| compound | space group | functional | result |
|---|---|---|---|
| ZnCoFe$_4$O$_8$ | No. 160 | r2SCAN+U | spin-spiral energy gain over the lowest collinear state 0.0 meV per magnetic atom; spin-spiral twist rate q 0 ° per nm; canting angle from collinear alignment of the spin spiral's closest spins that rotate relative to each other 0.00 °; fractional lowering of the spin-twist energy by competing exchange 30 % |
| pyrochlore Y$_2$Ru$_2$O$_7$ | - | DFT-r2SCAN | spin-spiral energy gain over the lowest collinear state 0.0 meV per magnetic atom; spin-spiral twist rate q 0 ° per nm; canting angle from collinear alignment of the spin spiral's closest spins that rotate relative to each other 0.00 ° |
| YCoSi | No. 129 | DFT-r2SCAN | spin-spiral energy gain over the lowest collinear state 0.0 meV per magnetic atom; spin-spiral twist rate q 0 ° per nm; canting angle from collinear alignment of the spin spiral's closest spins that rotate relative to each other 0.00 ° |